First-principles data

rhombohedral FeCo2Se3 [R-3c], double counting: fixed, kelvin: 600 / PBEsol+DMFT at 600 K with a fixed double counting / minimum of the magnetic-ion character at the VBM and at the CBM (DMFT, 0 if gapless or if the gap is set by a wide band) 0.00 %
Ca5P8 [C2/m], As on P's site, site 4i at 0.28 0 0.74, in the growth that favours it most / r²SCAN with HSE06 band edges / defect formation energy ΔH_D,q (q = +1, E_F = E_V) 0.28 eV / defect formation energy ΔH_D,q (q = 0, E_F = E_V) -0.02 eV
A15 Ta3Au [Pm-3n], (100) surface, ending in Ta2Au over Ta / r2SCAN / WF 4.72 eV
Sc2ZnO4 spinel / r²SCAN shifted to the HSE06 gap / direct absorption onset at α = 10 μm⁻¹ 6.28 eV / direct-transition absorption coefficient α(589 nm) 0.00 per μm / ideal solar cell efficiency for a 0.5 μm thick absorber with direct absorption only 0.0 %
cubic ZnMg3S4 [P-43m], electrons as charge carriers / HSE06 + SOC / 600 K Seebeck coefficient when doped to 1e+18 carriers per cubic centimeter -408 μV/K / 600 K Seebeck coefficient when doped to 1e+19 carriers per cubic centimeter -218 μV/K / 600 K Seebeck coefficient when doped to 1e+20 carriers per cubic centimeter -73 μV/K
monoclinic SnAg2BaSe2S2 [C2], temperature: 300 K / r²SCAN+rVV10 / median mean free path of heat-carrying phonons 12 nm / thermal-conductivity-weighted median phonon group velocity 1.5 km/s / median relaxation time of heat-carrying phonons 7.1 ps
rhombohedral Al3CuCo [R3m], neutral vacant Al site (Va_Al) (next to 3 Co), vs. pure elements, 35 atoms/cell / SevenNet-l3i5 (machine-learned potential) / E_form 1.33 eV
amorphous Si69Li24B7 oxide / r²SCAN with HSE06's shift (remark: a learned potential made the glass) / calculated E_g (Tauc) 7.143 eV / index of refraction (n) for 633 nm light 1.478